Calculated properties

- half-Heusler LiInGe (space group F-43m): DFT (LDA) volume of the conventional unit cell (Z = 4) 239.8 Å³
- BaSrAu₆Ga₄ (space group P6/mmm): DFT-PBEsol unit-cell volume (12 atoms) 246.2 Å³
- SrZn2P2 (space group P-3m1): DFT-PBE unit cell volume 104.4 Å³, number of atoms in the cell 5, volume per atom 20.88 Å³
- Li₂ZrTe₃ (space group C2/m): DFT-r2SCAN unit cell volume (24 atoms) 631.2 Å³